Ti₄PtNiAl₆ (Imm2) ((001) plane strained biaxially by +1%, remaining dimensions unchanged) was studied in mBEEF, where its density of states within about 0.4 eV of the Fermi energy equals 0.674 states/eV per atom.
Within DFT-HSE06, a Mo_Mn center in MnAl (Pm3̄m) (1 out of 16) is found to have a density of states within about 0.4 eV of the Fermi energy of 0.381 states/eV per atom, a spin polarization around the Fermi energy of -43.80 %, a total spin magnetic moment of the cell of 56.05 μ_B and a maximum local spin moment of 3.919 μ_B.
Within LDA (VWN), Ag₂Pd₂Al₃ (Imm2) is found to have a density of states within about 0.4 eV of the Fermi energy of 0.317 states/eV per atom.
Hf3ZrN4 (P-6m2) was studied in DFT (LDA), where its density of states within about 0.4 eV of the Fermi energy equals 0.249 states/eV per atom.
YAg (R-3m) was studied in DFT-r2SCAN, where its density of states within about 0.4 eV of the Fermi energy equals 0.678 states/eV per atom.
Within rev-vdW-DF2, HfZr3STe7 (P3m1) (at 6 GPa) is found to have a density of states within about 0.4 eV of the Fermi energy of 0.364 states/eV per atom.
A neutral Sc vacancy (site 3 of 3) in Sc5AsTe5 (C2/m) (33-atom cell) was studied in DFT-r2SCAN, where its density of states within about 0.4 eV of the Fermi energy equals 0.316 states/eV per atom.
Ba₃SrGa₄Si₄ (P6̄m2) was studied in DFT-PBEsol, where its density of states within about 0.4 eV of the Fermi energy equals 0.457 states/eV per atom.